{"compound": "tetragonal FeRh2Pt", "space_group": "P4/mmm, no. 123", "method": "r2SCAN", "E_hull [meV per atom]": 0.0, "cohesive energy Ec [eV atom⁻¹]": 5.52, "electronic DOS g(EF) [per eV per atom]": 0.59, "bare linear specific-heat coefficient γb [mJ/(mol K²)]": 5.52, "density [g/cm^3]": 13.68, "E_form (SOC) [eV atom⁻¹]": -0.208}
{"compound": "tetragonal Ca2Ga7Ge", "space_group": "P-4m2, no. 115", "method": "r2SCAN", "E_hull [meV per atom]": 47, "cohesive energy Ec [eV atom⁻¹]": 3.16, "electronic DOS g(EF) [per eV per atom]": 0.21, "bare linear specific-heat coefficient γb [mJ/(mol K²)]": 5.0, "density [g/cm^3]": 5.27}
{"compound": "monoclinic C10H8CdN2O2S2", "space_group": "P2_1/c, no. 14", "method": "r²SCAN+rVV10", "vibrational entropy at 50 K [J/(mol K)]": 38, "vibrational entropy at 100 K [J/(mol K)]": 98, "vibrational entropy at 200 K [J/(mol K)]": 202, "vibrational entropy at 298 K [J/(mol K)]": 292, "vibrational entropy at 600 K [J/(mol K)]": 530, "vibrational entropy at 1000 K [J/(mol K)]": 768}
{"compound": "Nb2Fe3Al", "space_group": "P63/mmc", "method": "r2SCAN", "E_hull [meV per atom]": 0.0, "cohesive energy Ec [eV atom⁻¹]": 5.28, "electronic DOS g(EF) [per eV per atom]": 0.86, "bare linear specific-heat coefficient γb [mJ/(mol K²)]": 12.18, "density [g/cm^3]": 7.58}
{"compound": "tetragonal CdZn2S3", "space_group": "I-4m2, no. 119", "method": "PET-OMAD-S (machine-learned potential)", "softest optical mode frequency at q = 0 (negative if unstable) [cm⁻¹]": 61.50, "directionally averaged linear coefficient of thermal expansion (CTE) at room temperature [10⁻⁶/K]": 5.809, "Grüneisen constant γ at room temperature": 0.673, "heat capacity Cp at room temperature [J/(mol K)]": 137.04, "entropy (298.15 K) [J/(mol K)]": 190.50}
{"compound": "triclinic In2SiS3", "space_group": "P-1, no. 2", "method": "r²SCAN+rVV10", "Cv (T = 50 K) [J/(mol K)]": 61.2, "Cv (T = 100 K) [J/(mol K)]": 93.0, "Cv (T = 200 K) [J/(mol K)]": 121.8, "Cv (T = 298 K) [J/(mol K)]": 133.8, "Cv (T = 600 K) [J/(mol K)]": 145.2, "Cv (T = 1000 K) [J/(mol K)]": 148.2}
{"compound": "trigonal TaV3Ga2C2", "space_group": "P3m1, no. 156", "method": "r2SCAN", "E_hull [meV per atom]": 19, "cohesive energy Ec [eV atom⁻¹]": 5.93, "electronic DOS g(EF) [per eV per atom]": 0.52, "bare linear specific-heat coefficient γb [mJ/(mol K²)]": 9.84, "density [g/cm^3]": 8.29, "E_form (SOC) [eV atom⁻¹]": -0.567}
{"compound": "IrNiO4", "system": "slab model of the (001) surface, ~10 Å thick, indexed on the ordered crystal's axes, outermost O replaced by N", "method": "PBEsol+DMFT", "electronic specific-heat coefficient γ [mJ/(mol K²)]": 16.008}